Calculated properties

## trigonal Mn2Nb2O9Zn2 (P-3c1)
r²SCAN+U results
lattice vibrational entropy at 50 K: 22 J/(mol K)
lattice vibrational entropy at 100 K: 82 J/(mol K)
lattice vibrational entropy at 200 K: 212 J/(mol K)
lattice vibrational entropy at 298 K: 320 J/(mol K)
lattice vibrational entropy at 600 K: 548 J/(mol K)
lattice vibrational entropy at 1000 K: 730 J/(mol K)

## cubic H6TcYb2 (Fm-3m)
r2SCAN results
energy above the hull (EAH): 0.0 meV/atom
cohesive energy: 3.35 eV atom⁻¹
Fermi-level density of states: 1.20 per eV per atom
bare Sommerfeld coefficient: 25.38 mJ/(mol K²)
density: 8.39 g/cm³
SOC-corrected formation energy: -0.667 eV atom⁻¹

## Cu2NS4 (C2/m)
r²SCAN+rVV10, harmonic results
high-to-low edge ratio of the lowest-lying vibrational band gap at the r2SCAN level (1 if no gap opens): 1.28
r2SCAN ZPE: 48.2 meV/atom
entropy of lattice vibrations at 298 K at the r2SCAN level: 208.6 J/(mol K)

## tetragonal AsNiRh (P4/nmm)
r2SCAN results
energy above the hull (EAH): 0.0 meV/atom
cohesive energy: 4.75 eV atom⁻¹
Fermi-level density of states: 0.14 per eV per atom
bare Sommerfeld coefficient: 0.99 mJ/(mol K²)
density: 10.01 g/cm³
expt.: density = 10.09 g/cm³ (zaccariniite)